PbCdSn2Se4 (space group P2/m); MACE-MPA-0 (machine-learned potential); volume of the unit cell: 218.5 Å³; number of atoms in the cell: 8; volume per atom: 27.31 Å³
CaCuCmO3Cl (space group P4/nmm, No. 129); r2SCAN+U; unit cell volume: 206.4 Å³; number of atoms in the cell: 14
Zn2ScSn (space group P4/mmm); r2SCAN; unit cell volume: 73.04 Å³; number of atoms in the cell: 4
Ba3Cs2I8 (space group R-3m, No. 166); PBE; unit cell volume (hexagonal axes): 2682 Å³; number of atoms in the cell: 39
rock salt vanadium monoxide (space group Fm-3m, No. 225); PBEsol; cell volume: 73.59 Å³; number of formula units Z: 4
NiCoAs (space group Pnma, No. 62); r2SCAN; unit-cell volume: 143.9 Å³; number of atoms in the cell: 12
Li2MoO3(TeO3) (space group P21/c); PBE; volume of the conventional unit cell: 509.2 Å³; number of atoms in the cell: 40; volume per atom: 12.73 Å³
WTl2O3F2 (space group Pmm2, No. 25); r2SCAN; unit cell volume: 159.0 Å³; number of formula units Z: 1
Zr2CN (space group R-3m, No. 166); r2SCAN; unit cell volume (hexagonal axes): 150.8 Å³; number of formula units Z: 3
La4YLiS8 (space group I-4); HSE06; cell volume V (Z = 2): 636.5 Å³
MnAgKS2 (space group I-4m2, No. 119); PBEsol (remark: not the ground state); volume of the unit cell (Z = 2): 218.2 Å³
Ru3CeSi2 (space group P6/mmm, No. 191); r2SCAN; unit cell volume: 97.62 Å³; number of formula units Z: 1; volume per atom: 16.27 Å³
Be4ZnSeS4 (space group Imm2, No. 44); HSE06; unit cell volume (20 atoms): 316.8 Å³
Ga2TeSe2 (space group Cc, No. 9); r2SCAN+rVV10; cell volume (20 atoms): 532.6 Å³; volume per atom: 26.63 Å³
ferroelectric orthorhombic zirconia; PBEsol; volume of the unit cell: 133.8 Å³; number of atoms in the cell: 12
cubic calcium ruthenium trioxide; r2SCAN; cell volume (5 atoms): 58.86 Å³